Calculated properties

At the r2SCAN meta-GGA level, AgRhSe2 (P63/mmc) shows a volume of the unit cell (8 atoms) of 178.6 Å³.
According to r2SCAN+rVV10, Sc5Zr3N8 (R-3m, no. 166) has a cell volume V (hexagonal axes, Z = 3) of 554.4 Å³.
According to SevenNet-l3i5 (machine-learned potential), Ga4N2PSb (Cm, no. 8) has a cell volume V of 315.5 Å³ and a number of formula units Z of 2.
According to mBEEF, Sc6NiRu2Ir3 (C2/m, no. 12) has a unit cell volume (Z = 2) of 391.1 Å³.
According to PET-OMat-S (machine-learned potential), AgHg2AlSe4 (I-42m, no. 121) has a conventional cell volume (16 atoms) of 447.6 Å³.
According to PET-OMAD-S (machine-learned potential), L12 ZrRh3 (Pm-3m) has a unit-cell volume of 59.35 Å³, a number of atoms in the cell of 4 and a volume per atom of 14.84 Å³.
At the PET-OMat-S (machine-learned potential) level, CaIrRu (Imma, no. 74) shows a unit-cell volume (Z = 4) of 216.5 Å³ and a volume per atom of 18.04 Å³.
At the r2SCAN+rVV10 level, KCaNpCl6 (P-31c, no. 163) shows a conventional cell volume of 565.9 Å³ and a number of atoms in the cell of 18.
According to r2SCAN+rVV10, Mn5Ge (Cmmm, no. 65) has a unit cell volume (Z = 2) of 163.8 Å³.
According to Stillinger-Weber (force field), cinnabar-phase CdTe has a unit cell volume (6 atoms) of 192.3 Å³.
According to r2SCAN meta-GGA, Ta2NbSi6 (C222) has a conventional cell volume (18 atoms) of 260.4 Å³.
At the MACE-MPA-0 (machine-learned potential) level, HfZrZnCuSn4 (Pmm2, no. 25) shows a volume of the unit cell (Z = 1) of 164.5 Å³.